Calculated properties

Compound; Space group; Case; Method; Result
Al₃Ni₄Mn₂; I4/mmm, tetragonal; -; r2SCAN; bulk modulus B 142 GPa
1T-Nb2CS2; P-3m1; -; r2SCAN+rVV10; average interband dielectric loss factor ε″ over the 800–2500 nm band 15
Zr5Sb3S; P63/mcm; -; r2SCAN; "mass density 7.50 g cm⁻³; energy relative to competing phases -6 meV/atom; cohesive energy per atom 5.39 eV atom⁻¹; density of states at the Fermi level 0.50 per eV per atom"
Mg₅YLa₆; Cmmm, orthorhombic; -; r2SCAN; "modulus of elasticity in shear 18.2 GPa; Young's modulus E 46.3 GPa; Poisson's ratio σ 0.27; mass density 4.49 g cm⁻³; bulk modulus (K) 33.4 GPa; universal anisotropy factor A_U 3.0"
Ga2AlTe3; C2/m; -; HSE06; "electronic dielectric constant 7.84; refractive index (RI) 2.80; birefringence Δn 0.336; normal-incidence reflectivity from ε_∞ 0.224; optical polarizability 30.7 Å³ per formula unit"
TlTaS3; Pnma; (101) surface, ending in Tl (out of TlS2) over S, Tl, 2 S (out of TlS2) and Ta, from the bulk band edges; r2SCAN; surface electron affinity (EA) 3.94 eV
SnBa₂OF₆; Cc, monoclinic; -; r2SCAN; static ε_r 10.1
MgCrRu2; P4/mmm; -; r2SCAN; "reflectance dip wavelength 500 nm; reflectance at the dip minimum 60 %"